DFT-r2SCAN predicts that CaRh$_3$C [Pm$\bar{3}$m] has a cell volume of 70.60 Å³ and a number of atoms in the cell of 5.

SevenNet-l3i5 (machine-learned potential) gives AgInSn [P3m1] (remark: doubtful: it relaxed to a cell whose proportions differ from the given one's by over 8%) a unit cell volume of 73.35 Å³ and a number of atoms in the cell of 3.

DFT-HSE06 gives AuCd$_4$ [I4/mmm] (remark: doubtful: this method may have relaxed the cell to another structure than the given one) a cell volume of 209.3 Å³, a number of atoms in the cell of 10 and a volume per atom of 20.93 Å³.

r2SCAN+U gives dibarium ferrite (Ba$_2$Fe$_2$O$_5$) [Pmma] a unit cell volume (18 atoms) of 265.9 Å³.

DFT-r2SCAN predicts that ZnSnGePAs [P1] has a unit-cell volume of 109.8 Å³ and a number of formula units Z of 1.

DFT-r2SCAN predicts that La2Th5O13 [R-3m] has a cell volume (hexagonal axes, 60 atoms) of 906.0 Å³ and a volume per atom of 15.10 Å³.

PET-OMAD-S (machine-learned potential) predicts that V$_5$Ga$_3$ [I$\bar{4}$m2] has a unit cell volume of 215.0 Å³ and a number of atoms in the cell of 16.

DFT-r2SCAN gives CaRhS$_3$ [Cmcm] a volume of the unit cell of 366.4 Å³ and a number of atoms in the cell of 20.

DFT-r2SCAN gives Cs2Co2PtTe6 [P21/c] a cell volume (22 atoms) of 709.9 Å³.

DFT-r2SCAN predicts that CaIr$_4$P$_3$ [P4/mmm] has a cell volume V (8 atoms) of 121.9 Å³ and a volume per atom of 15.24 Å³.

Stillinger-Weber (force field) gives Zn$_6$S$_5$Se [P3m1] a unit cell volume (12 atoms) of 243.9 Å³ and a volume per atom of 20.32 Å³.

r2SCAN+U gives Rb$_2$Cu$_3$CrF$_{12}$ [C2/m] a unit cell volume (Z = 2) of 527.8 Å³ and a volume per atom of 14.66 Å³.

DFT-PBEsol predicts that Ti3In [I4/mmm] has a unit-cell volume of 139.4 Å³ and a number of formula units Z of 2.

PET-MAD-S 1.6+D3(BJ) (machine-learned potential) gives Zr$_3$Pt$_2$Se$_{10}$ [C2/m] a unit cell volume (30 atoms) of 721.4 Å³ and a volume per atom of 24.05 Å³.

DFT-r2SCAN predicts that ordered Ba$_{0.5}$Sr$_{0.5}$ZnOTe [P3m1] has a conventional cell volume of 197.4 Å³, a number of atoms in the cell of 8 and a volume per atom of 24.67 Å³.

WC gives Fe$_6$GaGe [P4/mmm] a conventional cell volume of 93.19 Å³ and a number of formula units Z of 1.

r2SCAN+rVV10 predicts that PdS$_2$Cl$_6$ [P$\bar{1}$] has a volume of the unit cell of 223.7 Å³ and a number of formula units Z of 1.

rev-vdW-DF2 gives Sr$_2$Bi$_2$O$_5$ [Pnma] a unit cell volume of 682.2 Å³ and a number of atoms in the cell of 36.

DFT (LDA) gives Sr2SnZrO6 [P4/mmm] a unit cell volume (Z = 1) of 135.0 Å³.

DFT-r2SCAN gives Nd$_2$PdSi$_3$ [P6/mmm] a cell volume V of 251.3 Å³ and a number of formula units Z of 2.

DFT-r2SCAN predicts that chalcopyrite silver aluminum telluride has a conventional cell volume of 490.8 Å³, a number of formula units Z of 4 and a volume per atom of 30.67 Å³.

DFT-r2SCAN predicts that Ti$_8$C$_5$ [R$\bar{3}$m] has a unit cell volume (hexagonal axes, Z = 3) of 481.7 Å³ and a volume per atom of 12.35 Å³.

MS2 gives MgPd2As [Fm-3m] a unit-cell volume (16 atoms) of 245.4 Å³.

DFT-r2SCAN gives Ti$_4$NbGe$_3$ [I4/mcm] a unit cell volume of 516.0 Å³ and a number of atoms in the cell of 32.